Simulation summary

According to r2SCAN+rVV10, P4/mmm CoPt(101) on P21/c La2Si2O7(001) has a shortest distance across the interface of 1.95 Å and an interfacial dipole shift of 1.58 eV.

According to PBEsol, PdAsSe [P2_13] has a modulus of rigidity of 40 GPa and a Young's modulus of 108 GPa.

At the PBEsol level, Ba2Pt6Si [C2/m] (in the unit cell of Ca2Pt6Si) shows an average distance from each atom to its closest neighbor of 2.549 Å and an average distance from the Ba site to its 17 nearest neighbors of 3.229 Å.

At the MEAM (force field) level, Cr2Mn [Cmcm] (-0.8% biaxial strain in the (010) plane) shows a cell volume per atom of 12.1 Å3/atom.

According to r2SCAN+rVV10, C19H24N4O2 [P1] has a C24 of 1.9 GPa, a C25 of 0.6 GPa, a C26 of 1.5 GPa, a C34 of -2.1 GPa, a C35 of -3.8 GPa and a C36 of -0.2 GPa.

At the r2SCAN level, hexagonal PtSn shows a principal EFG component V_zz at the Sn site of 5.97 ×10²¹ V/m² and an EFG asymmetry parameter η at the Sn site of 0.00.

At the r2SCAN level, Nb5Si3 [I4/mcm] (temperature: 600 K) shows a cubic-to-harmonic force ratio in percent at classical thermal displacements of 17, a four-phonon share of heat-carrying phonon scattering in per cent of 7 and a percentage of lattice thermal conductivity from wave-like tunnelling of 5.

At the r2SCAN level, BaYAgO3 [P2_1/m] (temperature: 600 K) shows a cubic-to-harmonic force ratio in percent at classical thermal displacements of 27, a four-phonon share of heat-carrying phonon scattering in per cent of 19 and a percentage of lattice thermal conductivity from wave-like tunnelling of 20.